DFT results

Compound & Space group & System & Method & Remark & Result \\
\hline
Ti$_3$PtN (titanium platinum nitride) & Cmcm, orthorhombic & - & DFT (r2SCAN) & - & C$_{abs}$/V of a small sphere in water (400–700 nm) 16 μm²/μm³; C$_{abs}$/V of a small sphere in water (700–1350 nm) 4.6 μm²/μm³ \\
Nb-V compound Nb$_3$V & Fm$\bar{3}$m, cubic & - & DFT (r2SCAN) & - & unscreened free-carrier plasma energy ħω_p 4.36 eV; energy of the lowest plasmon mode 10.47 eV; plasmonic figure of merit −ε′/ε″ at 633 nm 0.06; solar absorptance α$_s$ (opaque) 33 %; visible light transmission (VLT) through a 10 nm film 18 %; mean imaginary part of the interband dielectric function from 800 to 2500 nm 65 \\
AgIn$_3$As$_2$Te$_2$ & P$\bar{4}$m2, tetragonal & start: HSE06 & GW (G0W0@HSE06) & - & computed energy gap 0.53 eV \\
Cs4USe5 & I4 & - & r2SCAN+rVV10 shifted to the HSE06 gap & - & computed onset energy in excess of the band gap E$_g$ 0.26 eV; absorption threshold for vertical transitions at α = 10 μm⁻¹ 2.09 eV; optical absorption coefficient for vertical transitions at a wavelength of 589 nm 12 per μm; limiting efficiency of a 0.5-micrometre-thick solar cell based on the direct absorption spectrum 15.8 % \\
NdPtGe2 & Immm & - & DFT (r2SCAN) & - & enthalpy of formation -0.97 eV per atom \\
C4F6 & R-3m & at 4.5 GPa & DFT (LDA) & doubtful & directionally averaged hole effective mass (harmonic mean) 4.750 m₀ \\
RbYIn$_2$Cl$_6$ (rubidium yttrium indium chloride) & R3, rhombohedral & - & DFT (PBEsol) & - & lowest optical phonon frequency at Γ (imaginary shown as negative) 42.31 cm⁻¹; ⟨ε$_∞$⟩ 3.351; n$_{avg}$ (long-wavelength limit, mean over directions) 1.831; double refraction (n$_e$ − n$_o$) -0.037 \\
K$_4$Na$_2$PAs & P$\bar{6}$m2, hexagonal & - & r2SCANh & - & volume 31.1 Å3/atom \\
Ti$_6$SnSb (titanium tin antimonide) & Amm2, orthorhombic & - & DFT (r2SCAN) & - & mean Bader charge on titanium atoms 0.58 e; mean Bader charge on tin atoms -1.71 e; mean Bader charge on antimony atoms -1.76 e \\
ScZn$_2$Si$_2$ (scandium zinc silicide) & C2/m, monoclinic & - & DFT (r2SCAN) & - & C$_{abs}$/V of a small sphere in water (400–700 nm) 12 μm²/μm³; C$_{abs}$/V of a small sphere in water (700–1350 nm) 4.4 μm²/μm³ \\
Ca$_2$IrC$_2$ (calcium iridium carbide) & P$\bar{3}$m1, trigonal & - & DFT (r2SCAN) & - & ρ × λ (worst axis) 35.8 ×10⁻¹⁶ Ω m² \\
C$_{15}$H$_{14}$O$_5$ & P$\bar{1}$, triclinic & - & r2SCAN+rVV10 & - & mean Bader charge on carbon atoms 0.30 e; mean Bader charge on hydrogen atoms 0.10 e; mean Bader charge on oxygen atoms -1.19 e \\
Na4NpO5 & I4/m & at 300 K & DFT (r2SCAN) & - & median free path ℓ of the phonons that carry heat 53 nm; median heat-carrier speed 2.8 km/s; median lifetime of heat-carrying phonons 13 ps \\
BaCuSe$_2$ (barium copper selenide) & P4/nmm, tetragonal & - & r2SCAN+rVV10 & - & ρ × λ (worst axis) 112 ×10⁻¹⁶ Ω m² \\
K3AcU2O9 & P-3m1 & - & DFT (r2SCAN) & - & mean K Bader volume 19.8 Å³; mean Ac Bader volume 21.8 Å³; mean U Bader volume 14.3 Å³; mean O Bader volume 16.6 Å³ \\
substitutional Se on the Si site at the WSi$_2$(110)/Si(001) interface & - & 1.12×10¹⁴/cm² & DFT (r2SCAN) & an idealized interface; this method failed its lab check & Schottky barrier height for electrons 0.51 eV; φ$_B$,p 0.27 eV \\